Simulation summary

[HSE06] Ta7Nb5 in Cmmm, no. 65, Ti dopant on a Nb site (Ti_Nb) (site 3 of 3), 1 in every 10 substituted: average DOS within approximately ±0.4 eV of the Fermi level = 1.135 states/eV per atom